Computed values

According to r2SCAN+rVV10, Al₂O₃/B₂O₃-doped SiO₂ glass (12.5 mol% Al₂O₃ and 6.5 mol% B₂O₃) (remark: a learned potential made the glass) has a site-averaged Al Born charge of 2.68 e, a site-averaged B Born charge of 2.23 e, a site-averaged O Born charge of -1.61 e and a site-averaged Si Born charge of 3.18 e.
According to r2SCAN+rVV10, (CaO)₀.₃₈₃(Al₂O₃)₀.₁₈₅(SiO₂)₀.₃₆₈(MgO)₀.₀₆₅ glass (remark: a learned potential made the glass) has a ρ of 2.84 g/cc.
According to r2SCAN, ReSi₂O₃(PO₄)₃ in P-1 has an electron effective mass m_n* (density of states) of 10 mₑ, an effective DOS N_c (T = 300 K) of 8.5e+20 cm⁻³, an energy offset of the second conduction band from the first of 0.35 eV, a m_h of 7.8 mₑ, a density of states effective mass of holes of 7.7 mₑ and an effective density of states in the valence band at 300 K of 5.4e+20 cm⁻³.
At the r2SCAN level, Ta₃C₂As in P6₃/mmc shows an electric field gradient V_zz at C of -0.07 ×10²¹ V/m², an electric field gradient asymmetry η at the carbon nucleus of 0.00, an electric field gradient V_zz at As of -1.25 ×10²¹ V/m², an electric field gradient asymmetry η at the arsenic nucleus of 0.00, an As NQCC (absolute value) of 9.39 MHz and a highest-frequency As NQR line of 4.70 MHz.
At the SevenNet-l3i5 (machine-learned potential) level, NbWMo4 in Cmmm shows an atomic volume of 16.3 Å³/atom.
At the r2SCAN level, Ti₂RhPtCu₂Al₂ in P-4m2 shows a DOS at E_F with SOC of 0.68 per eV per atom and a binding energy per atom relative to free atoms (SOC included) of 5.05 eV per atom.
At the r2SCAN level, intermetallic Ta₃Nb₂W in P2₁/m shows a Ta 5d contribution to N(E_F) in states per eV per Ta atom of 1.01, a Nb 4d contribution to N(E_F) in states per eV per Nb atom of 0.98 and a W 5d contribution to N(E_F) in states per eV per W atom of 0.73.
At the HSE06 level, hilgardite-type Eu₂B₅O₉Br shows a calculated band gap of 3.36 eV.
At the r2SCAN level, the tantalum gallium carbide Ta₄Ga₂C in Pbam shows a bare intraband plasma frequency ħω_p of 3.53 eV, a lowest principal unscreened plasma frequency of 2.08 eV, a lowest plasmon frequency of 20.06 eV, a solar absorptivity of the opaque material of 47 %, a daylight transmission at 10 nm thickness of 23 % and a spectral width of the indefinite-permittivity range of 0.00 eV.
At the r2SCAN level, the lithium thallium magnesium fluoride Li₃TlMg₄F₁₂ in Im-3 shows a convex hull distance ΔE_hull of 55 meV/atom, a cohesive energy per atom of 4.60 eV per atom, a mass density of 4.22 g/cc and a ΔE_f with SOC of -3.380 eV per atom.
At the r2SCAN+rVV10 level, the thallium lead protactinium selenide Tl₂Pb₃PaSe₆ in C2/m shows a Tl 6s orbital occupancy per atom of 1.9, a centre of gravity of the occupied Tl 6s states with respect to the top of the valence band of -5.06 eV, a Tl 6p orbital occupancy per atom of 1.0, a Pb 6s orbital occupancy per atom of 1.9, a centre of gravity of the occupied Pb 6s states with respect to the top of the valence band of -8.15 eV and a Pb 6p orbital occupancy per atom of 1.5.
According to r2SCAN+rVV10, the rubidium copper scandium selenide RbCuScSe₃ in Cmcm has a plasma frequency of 2.01 eV, an rms band velocity at the Fermi level of 2.53 ×10⁵ m/s, a resistivity–mean free path product (ρλ) of 35.2 ×10⁻¹⁶ Ω m², a minimum plasma frequency of 0.70 eV, a maximum plasma energy ħω_p of 2.59 eV and a ρλ product along the best axis of 20.8 ×10⁻¹⁶ Ω m².